Computed values

Within r2SCAN+rVV10, Ba2Pd6BiSb (C2/m) is found to have an unscreened free-electron (Drude) plasma energy of 2.81 eV, a lowest of the three principal unscreened plasma energies of 2.64 eV, a ħω of the lowest plasmon of 21.29 eV, a plasmonic quality factor −ε_1/ε_2 at 633 nm of 0.03, a solar-weighted absorptance of an optically thick sample of 49 % and a daylight transmission at 10 nm thickness of 31 %.
MgFeAlO4 (P4_122, #91) (temperature: 600 K) was studied in r2SCAN+U, where its lattice thermal conductivity along the a axis within a single 100 nm grain equals 5.6 W/m·K, its lattice contribution to the thermal conductivity along b within one grain of size 100 nm equals 5.6 W/m·K and its intragrain lattice thermal conductivity along c for a grain size of 100 nm equals 6.2 W/m·K.
Within DFT-PBEsol, Ti2TaWN4 (I4/mmm, #139) is found to have a lowest optical phonon frequency at Γ (imaginary shown as negative) of -187.1 1/cm.
ZnPbP14 (Pnma) was studied in DFT-r2SCAN, where its hole effective mass along [001] equals 0.70 m_0, its hole effective mass along the a axis equals 1.6 m_0 and its hole effective mass along the b axis equals 1.7 m_0.
Within r2SCAN+U+rVV10, Co(BF4)2 (C2/c, #15) is found to have a bandgap pressure coefficient α_P of 50.0 meV/GPa, a calculated V(dE_g/dV) of -0.61 eV, a calculated volume deformation potential of the minimum direct band gap of -0.57 eV, a logarithmic derivative of the magnetic moment with respect to volume of 0.00 and a K of 12.3 GPa.
Substitutional Mg on the Cu site in Cu4Zr7S16 (R3m, #160) (3a site (0, 0, 0.29), most favorable growth conditions for the defect) was studied in r2SCAN with HSE06 band edges (remark: Its formation energy is below zero at every Fermi level, so either the crystal takes up this defect in bulk, or a competing phase that would limit it isn't listed), where its charge-state +1 formation energy (E_F at the VB maximum) equals -1.48 eV and its charge-state 0 formation energy (E_F at the VB maximum) equals -0.40 eV.
Within r2SCAN+U+rVV10, ZnMn3O7·3H2O (R-3) is found to have a number of electrons in occupied 3d states per Zn atom of 9.9, an occupied Zn 3d band center relative to the valence band maximum of -3.94 eV, a number of electrons in occupied 3d states per Mn atom of 4.8, an occupied Mn 3d band center relative to the valence band maximum of -3.94 eV, a number of electrons in occupied 2p states per O atom of 5.0 and an occupied O 2p band center relative to the valence band maximum of -3.32 eV.
Within DFT-PBEsol, the BaLa3(110) surface (P4/mmm, #123) (thickness t = 13.1 Å) is found to have a surface energy σ of 0.65 J/m^2.